Calculated properties

Compound, Space group, Case, Theory, Anti-site defect concentration at T = 1000 K (MLIP-trained CE) [%]
Mg3CrN4, Pmn21, pair: Cr Mg, "PET-OMATPES, in a cluster expansion on structures that the potential relaxed and DFT didn't", 0.0